Fe2AuO [No. 46] by DFT-r2SCAN => unit cell volume 214.1 Å³, number of atoms in the cell 16
Cs2TlGaO4 [No. 82] by r²SCAN+rVV10 => unit cell volume (Z = 2) 310.7 Å³, volume per atom 19.42 Å³
Al4Se3S [No. 156] by PBE+D3(BJ) => unit cell volume 189.6 Å³, number of formula units Z 1, volume per atom 23.70 Å³
BaLi2HfSe4 [No. 121] by DFT-HSE06 => unit cell volume (Z = 2) 434.7 Å³
MgAu2Ga [No. 194] by DFT-r2SCAN => unit cell volume 144.4 Å³, number of formula units Z 2
YGaN2 [No. 115] by DFT-PBE => unit cell volume 60.16 Å³, number of formula units Z 1
TaTi2 [No. 194] by DFT-r2SCAN => unit cell volume (12 atoms) 206.0 Å³
Bi3AsSe3 [No. 11] by DFT-PBEsol => unit cell volume (Z = 2) 403.4 Å³
BaBeS2 [No. 40] by DFT-r2SCAN => unit cell volume (16 atoms) 391.0 Å³, volume per atom 24.44 Å³
KAcTe2 [No. 166] by DFT-PBEsol => unit cell volume (hexagonal axes, Z = 3) 480.1 Å³
antiperovskite Sr3NSb [Pm-3m] by DFT-PBE => unit cell volume (5 atoms) 141.1 Å³, volume per atom 28.22 Å³
InAl2P2As [No. 8] by PET-OMAD-S (machine-learned potential) => unit cell volume 273.0 Å³, number of formula units Z 2